Calculated properties

r²SCAN+rVV10 predicts that the tetragonal SrCdBiH(102) surface in P4/nmm has a γ_surf of 0.51 J m-2. DFT-PBEsol predicts that trigonal TiNbAlC in P-3m1 has a ΔH_f of -0.68 eV per atom. r²SCAN+U+rVV10 gives rhombohedral Rb2MgMnBr6 in R-3m an ab-plane hole mass of 1.4 m_0. DFT-r2SCAN predicts that Eu2FeH6 in Fm-3m (at 300 K) has a median mean free path of heat-carrying phonons of 100 nm, a thermal-conductivity-weighted median phonon group velocity of 2.3 km/s and a median relaxation time τ of the heat carriers of 43 ps. DFT-r2SCAN predicts that tetragonal Ba2AuIn3Al4 in P-4m2 has an electron occupation of the 5p subshell per indium atom of 2.5, an occupied In 5p band center relative to the Fermi level of -2.79 eV, an electron occupation of the 3p subshell per aluminum atom of 2.3 and an occupied Al 3p band center relative to the Fermi level of -2.89 eV. DFT-r2SCAN gives YMg3Au4 in P4/mmm an imaginary dielectric function ε_2 (interband only) at 3 eV of 4.6 and an imaginary dielectric function ε_2 (interband only) at 5 eV of 5.5. DFT-r2SCAN predicts that orthorhombic CaPrO(BO3) in Pnma has an effective hole mass along the crystallographic c axis of 1.0 m_0, an a-axis hole mass m_h,a of 2.1 m_0 and a hole effective mass along [010] of 5.3 m_0. r²SCAN+U gives monoclinic Li2FeO3 in C2/m a largest sphere-integrated spin magnetisation of 3.24 μB. r²SCAN + spin-orbit coupling gives Tc2SeS3 in P-1 a r2SCAN band gap with spin-orbit coupling of 0.86 eV. HSE06 + spin-orbit coupling predicts that rhombohedral CaZrN2 in R-3m has an electrical conductivity per relaxation time σ/τ of the undoped material at 900 K of 0.0018 ×10¹⁸ per Ω m s. r²SCAN+rVV10 with HSE06 band edges gives Sr vacancy in SrMg2Bi2 in P-3m1 (in the growth that favours it most) an E_form at the VBM (q = 0) of 1.67 eV, an E_form at the VBM (q = -1) of 1.69 eV and an E_form at the VBM (q = -2) of 1.78 eV. r²SCAN with HSE06 band edges predicts that an Al substitutional on Zn (AlZn) in cubic ZnSc2O4 in Fd-3m (growth conditions most conducive to defect formation) has an E_form at the VBM (q = +1) of -2.62 eV and an E_form at the VBM (q = 0) of 2.24 eV.